First-principles data

Formula & Space group & Theory & Remark & Result \\
\hline
NbVCN & R3m & PBEsol & - & conventional cell volume (hexagonal axes, Z = 3) 117.4 Å³ \\
Ti$_2$Na$_2$As$_2$O & I4/mmm & r²SCAN+D4 & - & conventional cell volume 249.3 Å³; number of formula units Z 2 \\
ZrCoF$_6$ & Pmmm & r²SCAN+U & - & conventional cell volume 133.9 Å³; number of formula units Z 1 \\
In$_2$GeSb$_2$ & C2/m & r²SCAN+rVV10 & - & conventional cell volume (20 atoms) 543.2 Å³; volume per atom 27.16 Å³ \\
Au & - & r²SCAN+rVV10 & - & conventional cell volume 69.43 Å³; number of atoms in the cell 4 \\
TiHfS$_6$ & Pm & r²SCAN+rVV10 & - & conventional cell volume 156.4 Å³; number of formula units Z 1 \\
GaAl$_5$Ag$_2$Ca$_2$ & Amm2 & PBEsol & - & conventional cell volume (20 atoms) 399.1 Å³ \\
SnSSe & P2$_1$/m & PBE+D3(BJ) & - & conventional cell volume 290.2 Å³; number of formula units Z 4 \\
Pd7Au2 & P-31m & r2SCAN & - & conventional cell volume (9 atoms) 139.7 Å³ \\
Ni$_6$Th$_2$CsSi$_6$ & I4/mmm & r2SCAN & - & conventional cell volume 549.3 Å³; number of formula units Z 2; volume per atom 18.31 Å³ \\
AuIn2 & Fm-3m & optB88-vdW & - & conventional cell volume 303.7 Å³; number of atoms in the cell 12 \\
In$_3$BP$_4$ & Imm2 & PET-MAD-S 1.6 (machine-learned potential) & - & conventional cell volume 365.0 Å³; number of atoms in the cell 16; volume per atom 22.81 Å³ \\
Ni$_5$TiAs & P4/mmm & r2SCAN & - & conventional cell volume (Z = 1) 85.61 Å³; volume per atom 12.23 Å³ \\
Cu$_4$Ni$_3$Ir & Cmm2 & HISS & doubtful & conventional cell volume 196.7 Å³; number of formula units Z 2 \\
Zn$_3$Mg$_2$Te$_2$O$_3$ & P1 & PBEsol & - & conventional cell volume (10 atoms) 171.3 Å³ \\
ZrCdCs$_2$O$_4$ & I$\bar{4}$ & MACE-MPA-0 (machine-learned potential) & - & conventional cell volume 373.9 Å³; number of formula units Z 2 \\
Zn$_2$LiRu & Fm$\bar{3}$m & r2SCAN & - & conventional cell volume 210.9 Å³; number of atoms in the cell 16 \\
AlGa$_2$As$_3$ & P3m1 & r2SCAN & - & conventional cell volume (6 atoms) 136.7 Å³ \\
Nb$_2$MoSi$_2$ & P4/mbm & PBEsol & - & conventional cell volume 150.9 Å³; number of atoms in the cell 10 \\
InSc$_2$Mg & Fm$\bar{3}$m & TPSS & - & conventional cell volume (Z = 4) 353.6 Å³ \\
TlSbO2 & C2/c & HSE06+D3 & - & conventional cell volume 310.7 Å³; number of formula units Z 4; volume per atom 19.42 Å³ \\
MnPd & P4/mmm & LDA & - & conventional cell volume (Z = 1) 26.50 Å³ \\
In$_2$Mg$_2$BrCl$_5$ & I4/mmm & PBEsol & - & conventional cell volume 493.1 Å³; number of formula units Z 2 \\
MgH$_2$ & Pa$\bar{3}$ & PBE & - & conventional cell volume (Z = 4) 112.0 Å³ \\